rhombohedral manganese platinum sulfide Mn3PtS8 (space group No. 166) by r²SCAN+rVV10 → exfoliation energy 19.0 meV/Å^2, E_exfoliation 63 meV per atom, E_exf (lower-energy stacking) 19.6 meV/Å^2
hexagonal bismuth sulfide (space group No. 186) by r²SCAN+rVV10 → exfoliation energy 17.0 meV/Å^2
trigonal hafnium ditelluride (space group No. 164) by r²SCAN+rVV10 → exfoliation energy 19.9 meV/Å^2, E_exfoliation 91 meV per atom, Fermi-level DOS of the isolated layer 0.14 per eV per atom, band overlap energy of an isolated layer 0.04 eV, work function of the layer 4.82 eV
Sn2GeF8 (space group C2/m) by r²SCAN+rVV10 → exfoliation energy 12.6 meV/Å^2, E_exfoliation 38 meV per atom, ionization potential (IP) of the isolated layer 6.85 eV, 1L electron affinity 2.29 eV
2H-vanadium diselenide (space group No. 194) by r²SCAN+rVV10 → exfoliation energy 21.1 meV/Å^2
tetragonal ordered BiOBr0.5Cl0.5 (space group No. 99) by r²SCAN+rVV10 → exfoliation energy 22.1 meV/Å^2, E_exfoliation 56 meV per atom, ΔV_vac across the monolayer 0.02 eV
monoclinic As2SeS2 (space group No. 14) by r²SCAN+rVV10 → exfoliation energy 18.8 meV/Å^2, E_exfoliation 106 meV per atom, ionization potential (IP) of the isolated layer 5.87 eV, 1L electron affinity 3.53 eV
trigonal platinum hafnium sulfide PtHf11S24 (space group No. 162) by r²SCAN+D3 → exfoliation energy 20.6 meV/Å^2
trigonal lanthanum rhodium bromide La4Rh2Br3 (space group No. 164) by optB86b-vdW → exfoliation energy 16.2 meV/Å^2
rhombohedral bismuth scandium selenide BiScSe3 (space group No. 160) by r²SCAN+rVV10 → exfoliation energy 21.3 meV/Å^2, E_exfoliation 59 meV per atom, ΔV_vac across the monolayer 1.16 eV, layer thickness between outermost atomic planes 6.61 Å
rhombohedral phosphorus (space group No. 166) by r²SCAN+rVV10 → exfoliation energy 12.6 meV/Å^2, E_exfoliation 65 meV per atom, exfoliation energy of the unrelaxed monolayer 31.2 meV/Å^2, ionization potential (IP) of the isolated layer 6.42 eV
rhombohedral GST124 (space group No. 160) by r²SCAN+rVV10 → exfoliation energy 21.0 meV/Å^2, E_exfoliation 47 meV per atom, ΔV_vac across the monolayer 0.54 eV, layer thickness between outermost atomic planes 11.07 Å
monoclinic CuS2Br (space group No. 14) by r²SCAN+rVV10 → exfoliation energy 15.6 meV/Å^2, E_exfoliation 69 meV per atom, ionization potential (IP) of the isolated layer 6.03 eV, 1L electron affinity 4.90 eV
monoclinic manganese indium chloride MnInCl6 (space group No. 5) by r²SCAN+U+rVV10 → exfoliation energy 11.9 meV/Å^2, E_exfoliation 51 meV per atom, ionization potential (IP) of the isolated layer 7.56 eV, 1L electron affinity 6.91 eV
4Hb-tantalum disulfide (space group No. 194) by r²SCAN+rVV10 → exfoliation energy 24.5 meV/Å^2, exfoliation energy E_exf (dispersion term omitted) 5.5 meV/Å^2
Gd2NBr2 (space group P-3m1) by r²SCAN+rVV10 → exfoliation energy 16.2 meV/Å^2